BaAl2Si2 [I4/mmm] by r2SCAN meta-GGA → shear modulus of elasticity 25 GPa, elastic modulus (E) 63 GPa
AgCuB2S4 [P222_1] by HSEsol → calculated band gap 2.70 eV
Ce3Te4 [I-43d] by r2SCAN meta-GGA → formation energy per atom -1.77 eV/atom [experiment: formation enthalpy = -1140 kJ/mol (calorimetry)]
SiICl [C2/m] by r²SCAN+rVV10 with independent particles and HSE06's gap, at long wavelengths → zero-frequency birefringence at the independent-particle level 0.303, n(0) (IPA) 2.06
Pd6Pt9P2 [R-3] by r2SCAN meta-GGA → formation energy per atom -0.21 eV/atom
L12 Ni3Fe(111) slab [Pm-3m], d_slab = 8.1 Å by vdW-DF-C09 → electronic DOS in a window of about ±0.2 eV centered on the Fermi energy 0.832 states/eV per atom, largest on-site spin moment 2.845 μB
KCoO2 [I-42d], element: Co by PBEsol+U+V (U and V by linear response) → highest PBEsol+U+V on-site magnetic moment 2.70 μB
OsSb2 [Pnnm] by DFT-LDA (remark: doubtful: the gap is so narrow that the bands may be inverted) → CBM effective mass 0.66 m_e
NaTa3O8 [Ibam] by r2SCAN meta-GGA → crystallographic density D_x 8.70 g/cm3, E_hull (compound itself excluded from the hull) 8 meV per atom, energy of cohesion 6.99 eV/atom
Pb2GeCl6 [P2_1/c] by r²SCAN+rVV10 → formation energy per atom -1.27 eV/atom
RbLuTe2 [R-3m] by HSE06 hybrid DFT → calculated direct band gap 2.96 eV
Bi2S3 [R-3m] by r²SCAN+D4 (remark: without LO-TO splitting) → maximum zone-center phonon frequency (no LO-TO splitting) 268 cm⁻¹
Ti3FeB5 [Cmcm] by r2SCAN meta-GGA → crystallographic density D_x 5.02 g/cm3, E_hull (compound itself excluded from the hull) 16 meV per atom, energy of cohesion 6.47 eV/atom, DOS at the Fermi level 0.23 per eV per atom
FeVO4 [P21/c] by r²SCAN+U → formation energy per atom -2.05 eV/atom [experiment: FeVO4 (P-1): formation enthalpy = -277.72 kcal/mol (298 K)]
Ga2(BO3)F3 [R32] by r²SCAN0 → average volume per atom 9.3 Å³ per atom
ReSCl [C2/m] by DFT (PBE) → crystallographic density D_x 4.53 g/cm3, E_hull (compound itself excluded from the hull) -14 meV per atom, energy of cohesion 4.79 eV/atom
InSb [P4/nmm], sheet, 4 layers by PBE+D3(BJ) → energy of cleavage 0.87 J m-2
CaGa2O4 [Fd-3m], no spin by r2SCAN meta-GGA → crystallographic density D_x 4.93 g/cm3, energy of cohesion 5.10 eV/atom
C49 HfSi2 [Cmcm] by r²SCAN+rVV10 → magnetic moment per atom 0.00 Bohr magnetons per atom
RbFe2As2 [I4/mmm] by r²SCAN+rVV10 → formation energy per atom -0.35 eV/atom
Cs2BaO2 [I-42d] by HSE06 hybrid DFT → formation energy per atom -1.50 eV/atom
Ra2SrUO6 [I4/m] by HSE06 hybrid DFT → calculated band gap 4.20 eV
cubic ZnS, ε_biax = -1.5% in the (001) plane by WC → CBM effective mass 0.17 m_e [experiment: unstrained ZnS (cubic, F-43m): electron mass = 0.34 m_e]
MgGeO3 [C2/m], ε_biax = +2% in the (001) plane by MACE-MPA-0 (machine-learned potential) → elastic strain energy 6.894 meV per atom, mean biaxial stress (tension positive) 4.699 GPa